Computed values

crystal	space group	system	theory	result
Ag2Al2Te3Se	C2	Te vacancy, site 2a at 0 0.71 0, in the growth that favours it most	r2SCAN+rVV10 with HSE06 band edges	formation energy ΔE_f with the Fermi level at the center of the bandgap 2.28 eV
InB3NP3	Pm	at 12 GPa	SOGGA	power reflection coefficient at 589 nm 49.54 %; 193 nm refractive index 1.776; Im(ñ) at 193 nm 2.523
GaSbO4	Cmmm, no. 65	-	r2SCAN	ΔE_f -1.79 eV atom⁻¹
MgSi(P1−xAsx)2 (x = 0.8835)	I-42d, no. 122	random mixed crystal	HSE06	calculated band gap in the presence of spin-orbit coupling 1.77 eV; calculated band-gap bowing 0.20 eV
Ir2Y5	-	(001) thin film, thickness of about 7 Å, with substitution of the outermost Ir by Co	HSE12+SOC	calculated band gap 0.00 eV
IrRa3LiO6	C2/c, no. 15	-	r2SCAN	m_e* at 2° from the ab-plane normal 5.4 m₀; electron mass parallel to the b-axis 17 m₀; m_e* at 2° from a 22 m₀
InDySe2	R-3m, no. 166	-	MACE-MPA-0 (machine-learned potential)	frequency of the lowest Γ-point optical mode (negative values denote imaginary frequencies) 38.28 1/cm
HgNa4P2	R-3m, no. 166	C at the P position (CP), in the growth regime where the defect forms most readily	r2SCAN+rVV10 with HSE06 band edges	ΔE_f(q = +1) with the Fermi energy at the VBM 3.57 eV; ΔE_f(q = 0) with the Fermi energy at the VBM 3.86 eV; ΔE_f(q = -1) with the Fermi energy at the VBM 5.00 eV